Pb3C2Ge [Cm]; HSE06; volume of the conventional unit cell (12 atoms) 265.9 Å³
cubic RhNbSi [No. 216]; r2SCAN; volume of the conventional unit cell 202.9 Å³; number of atoms in the cell 12
SrGa2S4 [Cccm]; r2SCAN; volume of the conventional unit cell 668.4 Å³; number of atoms in the cell 28; volume per atom 23.87 Å³
Ga4B2As3Sb3 [P3m1]; MACE-MPA-0 (machine-learned potential); volume of the conventional unit cell 277.0 Å³; number of atoms in the cell 12; volume per atom 23.08 Å³
tetragonal Ga2Co2Ca [No. 139]; HISS+SOC (remark: doubtful: it relaxed to a cell whose proportions differ from the given one's by over 8%); volume of the conventional unit cell (Z = 2) 164.0 Å³
Sr2CuGe [R3m]; r2SCAN; volume of the conventional unit cell (hexagonal axes, 12 atoms) 396.1 Å³
MgCdSTe [P3m1]; PBEsol+D3(BJ); volume of the conventional unit cell 110.4 Å³; number of formula units Z 1
Ta6Mo5Co [Immm]; PBEsol; volume of the conventional unit cell (Z = 2) 382.2 Å³
cubic TiHfSr2O6 [No. 225]; PBEsol; volume of the conventional unit cell 510.3 Å³; number of formula units Z 4
tetragonal ZnCr [No. 123]; r2SCAN (remark: not the ground state; doubtful); volume of the conventional unit cell (Z = 1) 24.53 Å³
rhombohedral In3Sc3YN7 [No. 160]; LDA; volume of the conventional unit cell (hexagonal axes, 42 atoms) 501.7 Å³; volume per atom 11.95 Å³
NaAlH4 [P21/c]; r2SCANh; volume of the conventional unit cell 119.9 Å³; number of formula units Z 2; volume per atom 9.990 Å³
orthorhombic CuInAg [No. 44]; PBEsol; volume of the conventional unit cell (Z = 2) 98.79 Å³; volume per atom 16.46 Å³
tetragonal AuPtSr2N [No. 123]; r2SCAN; volume of the conventional unit cell 111.4 Å³; number of atoms in the cell 5
triclinic SnIn4Mg2Na8GeTeSe4S11 [No. 1]; r2SCAN; volume of the conventional unit cell 695.0 Å³; number of formula units Z 1
orthorhombic AuMg2Eu [No. 63]; r2SCAN; volume of the conventional unit cell (16 atoms) 394.8 Å³; volume per atom 24.67 Å³